[r2SCAN-L] ZrPd2Si2 (space group Cmc21), neutral Zr vacancy, 30-atom cell: D(E) averaged from about 0.4 eV below to about 0.4 eV above E_F = 0.439 states/eV per atom
[DFT-r2SCAN] tetragonal Zn2SnGeN4 (space group I-4, #82), Ge/Sn site exchange, charge: 0: total energy change on exchanging the positions of two nearby atoms = 0.17 eV
[DFT-r2SCAN] triclinic Ti3TeO8 (space group P1, #1): O 2p orbital occupancy per atom = 4.9, occupied O 2p band centre relative to the VBM = -2.23 eV
[DFT-r2SCAN] monoclinic Li2AlO(BO3) (space group P2_1/c, #14), evaluated at temperature T = 300 K: median mean free path of heat-carrying phonons = 52 nm, κ-weighted median phonon speed = 3.9 km s⁻¹, median phonon lifetime (heat-carrying modes) = 12 ps
[DFT-r2SCAN] Zn2AlCr3Se8 (space group R-3m): electron effective mass = 1.20 m_0
[DFT-r2SCAN] monoclinic Ta-Nb-W compound Ta2NbW8 (space group C2/m, #12): minimum W–W interatomic distance = 2.75 Å, first-neighbor distance r(Nb–W) = 2.76 Å, first-neighbor distance r(Ta–W) = 2.77 Å
[HSE06+SOC] monoclinic MgTi2O2(PO4)2 (space group P2_1/c, #14), hole carriers: S at carrier concentration 1e+18 cm⁻³ and T = 600 K = 795 μV/K, S at carrier concentration 1e+19 cm⁻³ and T = 600 K = 597 μV/K, S at carrier concentration 1e+20 cm⁻³ and T = 600 K = 399 μV/K, S at carrier concentration 1e+21 cm⁻³ and T = 600 K = 202 μV/K
[r2SCAN+rVV10] BaCaMgBi2 (space group Cmc21), at 300 K: lattice contribution to the thermal conductivity = 1.9 W/mK, isotopically pure κ_ph = 2.0 W/mK, κ_ph with boundary scattering for 100 nm grains = 1.4 W/mK, lattice contribution to the thermal diffusivity = 1.7 mm²/s, isochoric heat capacity per unit volume = 1.16 MJ/(m³ K), heat-capacity-weighted anharmonic phonon linewidth as a percentage of frequency = 1.5
[r2SCAN+rVV10] tetragonal CuIn2AsSe2 (space group I-4m2, #119): ε_2 at 3 eV excluding the intraband (Drude) term = 5.9, ε_2 at 5 eV excluding the intraband (Drude) term = 11
[DFT-r2SCAN] cubic Co2PtS4 (cobalt platinum sulfide) (space group Fd-3m, #227), evaluated at temperature T = 600 K (remark: metallic, and in good metals electrons carry most of the heat; the lattice part leaves out scattering by electrons, so may be too high): lattice contribution to the thermal conductivity = 5.9 W/mK, isotopically pure κ_ph = 6.0 W/mK, κ_ph with boundary scattering for 100 nm grains = 4.0 W/mK, lattice contribution to the thermal diffusivity = 2.3 mm²/s, isochoric heat capacity per unit volume = 2.61 MJ/(m³ K), heat-capacity-weighted anharmonic phonon linewidth as a percentage of frequency = 1.5
[DFT-r2SCAN] orthorhombic Pt-Bi compound Pt3Bi2 (space group Ibam, #72): ⟨V_Bader⟩(Pt) = 20.5 Å³, ⟨V_Bader⟩(Bi) = 21.3 Å³
[SevenNet-l3i5 (machine-learned potential)] trigonal SrCuTeO6 (space group P312, #149): volume per atom = 14 A^3/atom
[r2SCAN+U] trigonal RbCaUBr6 (rubidium calcium uranium bromide) (space group P-31c, #163): U spin moment magnitude (with SOC) = 2.68 μB, total spin mag. moment incl. SO coupling = 2.90 μB per formula unit
[DFT-r2SCAN] Ti2Mn2Rh2GaAl (space group P-4m2): formation energy from the elements = -0.6 eV per atom
[DFT-r2SCAN] Hf2Rh2Au (space group P4/mbm): ε_2 at 0.5 eV excluding the intraband (Drude) term = 93, ε_2 at 0.75 eV excluding the intraband (Drude) term = 54, ε_2 at 1 eV excluding the intraband (Drude) term = 38, ε_2 at 1.25 eV excluding the intraband (Drude) term = 29, ε_2 at 1.5 eV excluding the intraband (Drude) term = 20, ε_2 at 2 eV excluding the intraband (Drude) term = 17
[DFT-r2SCAN] SrCo2Sb2 (space group I4/mmm): ⟨V_Bader⟩(Sr) = 19.0 Å³, ⟨V_Bader⟩(Co) = 15.6 Å³, ⟨V_Bader⟩(Sb) = 27.8 Å³
[r2SCAN+rVV10 shifted to the HSE06 gap] rhombohedral Ba3MnUS6 (barium manganese uranium sulfide) (space group R-3c, #167): ordinary-ray index of refraction at a wavelength of 589 nm = 2.40, real part of the refractive index for E ∥ c at 589 nm = 2.81
[r2SCAN+rVV10] Fm-3m NiSi2(111) on P-4m2 AlGaAs2(112) [zincblende (110)] (remark: this method failed a lab check: work of separation): separation work = 1.26 J/m2
[DFT-r2SCAN] orthorhombic AuScSnS3 (gold scandium tin sulfide) (space group Pnma, #62): valence-band Fröhlich constant = 0.878, E_bind of the hole polaron = 24 meV, polaron-renormalized hole effective mass = 0.59 m_0, average LO phonon energy = 27 meV
[DFT-r2SCAN] Ba3Pt8In (space group R3m): DOS at the Fermi level (SOC included) = 0.30 per eV per atom
[DFT-r2SCAN] orthorhombic Fe-Co-Pt compound Fe2CoPt3 (space group Cmmm, #65): Co-site V_zz = -3.73 ×10²¹ V/m², cobalt electric field gradient (EFG) asymmetry parameter = 0.92, Co quadrupolar coupling constant C_Q (absolute value) = 37.9 MHz, highest ν_NQR(Co) = 7.37 MHz
[DFT-HSE06] AgHg2AlO4 (space group I-42m) (remark: doubtful): theoretical energy gap = 0.5 eV
[r2SCAN+rVV10] RbK3S2 (space group Pmc21): theoretical energy gap = 2.9 eV
[CCSD(T) embedded in RPA+] HfO2, Be migration by the interstitial mechanism, monoclinic, charge +2 (remark: this method missed its lab check): migration energy barrier in the [0 0 1] direction = 0.65 eV